Simulation summary

monoclinic Y$_3$Ru$_2$Zn$_4$ [C2/m] | DFT-PBEsol | unit-cell volume (18 atoms) 335.3 Å³
PbPtO3 [Cmcm] | DFT-HSE06 | unit-cell volume 261.7 Å³ | number of formula units Z 4
orthorhombic InAl$_2$BP$_4$ [Amm2] | PET-MAD-S 1.6 (machine-learned potential) | unit-cell volume (Z = 2) 311.0 Å³
rock-salt CaO [Fm-3m] | DFT (LDA) | unit-cell volume 104.8 Å³ | number of formula units Z 4
monoclinic Fe$_2$Pt$_3$Pd$_7$ [C2/m] | SevenNet-l3i5 (machine-learned potential) | unit-cell volume 358.0 Å³ | number of atoms in the cell 24 | volume per atom 14.92 Å³
tetragonal CuZnHgBSe$_4$ [I$\bar{4}$] | DFT-PBEsol | unit-cell volume 327.6 Å³ | number of atoms in the cell 16 | volume per atom 20.48 Å³
orthorhombic Ba$_3$La [Cmmm] | DFT-r2SCAN | unit-cell volume 443.4 Å³ | number of formula units Z 2
tetragonal Mo$_{13}$As$_2$ [I4/mmm] | DFT-r2SCAN | unit-cell volume 472.2 Å³ | number of formula units Z 2
Ba3Zr2HfO9 [P4/mmm] | DFT-r2SCAN | unit-cell volume 221.0 Å³ | number of atoms in the cell 15
orthorhombic KV$_4$O$_{10}$ [Cmcm] | DFT-PBE | unit-cell volume 844.2 Å³ | number of formula units Z 4
monoclinic Cs$_2$Rb$_3$BaCl$_6$ [C2/m] | r2SCAN+rVV10 | unit-cell volume 875.0 Å³ | number of atoms in the cell 24 | volume per atom 36.46 Å³
Hg15Cd16MnO16Se16 [P1] | DFT-r2SCAN | unit-cell volume (Z = 1) 1368 Å³
cubic BaSrCaWO$_6$ [F$\bar{4}$3m] | DFT-PBEsol | unit-cell volume 573.7 Å³ | number of formula units Z 4
tetragonal MgCdSe$_2$ [P$\bar{4}$m2] | PET-MAD-S 1.6 (machine-learned potential) | unit-cell volume (4 atoms) 110.0 Å³
orthorhombic PbCN$_2$ [Pnma] | DFT-r2SCAN | unit-cell volume 257.8 Å³ | number of formula units Z 4 | volume per atom 16.11 Å³
orthorhombic CaCo$_2$SiSb [Fmm2] | DFT-HSE06 | unit-cell volume 335.3 Å³ | number of atoms in the cell 20
trigonal TeAsI [P3m1] | r2SCAN+D3(BJ) | unit-cell volume (3 atoms) 95.60 Å³
NaMoN2 [Pbca] | DFT-r2SCAN | unit-cell volume 951.0 Å³ | number of atoms in the cell 64
cubic Li$_2$O [Pn$\bar{3}$m] | DFT-PBE | unit-cell volume (Z = 2) 72.66 Å³
cubic Y$_2$ZnAl [Fm$\bar{3}$m] | OFR2 | unit-cell volume 360.7 Å³ | number of atoms in the cell 16
rhombohedral NbMo$_2$B$_6$ [R$\bar{3}$m] | DFT-r2SCAN | unit-cell volume (hexagonal axes, 27 atoms) 241.1 Å³
orthorhombic La$_3$Ga$_4$Ge$_4$ [Immm] | DFT-r2SCAN | unit-cell volume (22 atoms) 497.6 Å³ | volume per atom 22.62 Å³
orthorhombic SrPtSb$_2$ [Cmcm] | r2SCAN+rVV10 | unit-cell volume 425.0 Å³ | number of atoms in the cell 16
V2Al3 [C2/m] | SevenNet-l3i5 (machine-learned potential) (remark: doubtful: it relaxed to a cell whose proportions differ from the given one's by over 8%) | unit-cell volume 142.9 Å³ | number of atoms in the cell 10